Calculated properties

Boltzmann equation in r²SCAN+rVV10 gives ordered MgTe0.25Se0.75 in R3m a r2SCAN BTE coherent share of κ_lat at 300 K of 1.05 %, a highest-to-lowest directional ratio of lattice thermal conductivity κl at 300 K obtained by solving the BTE with r2SCAN force constants of 1.58, a lattice thermal conductivity along the least conductive direction at 300 K (dispersion-corrected r2SCAN) of 8.30 W/(m·K), an average frequency-normalised phonon linewidth at 300 K (Boltzmann transport, r2SCAN) of 0.76 % and an average κL at 300 K (BTE, r2SCAN) of 11.49 W/(m·K). Boltzmann equation in r²SCAN gives barium silver oxide (Ba6AgO2) in C2/c a r2SCAN BTE coherent share of κ_lat at 300 K of 22.18 % and a mean relative phonon linewidth at 300 K (r2SCAN) of 3.3 %.